ordered In0.25Ga0.75Te0.25S0.75 (P3m1), Zn dopant on a Ga site (site 1 of 3), 1 out of 12 by r²SCAN+rVV10 (remark: doubtful) → net spin moment of the cell 0.313 μB, largest spin moment on one atom 0.028 μB